Simulation summary

Calculations on tetragonal Mn5CdTe (space group P4/mmm, #123) with DFT-PBEsol yield a cell volume V of 109.2 Å³ and a number of atoms in the cell of 7.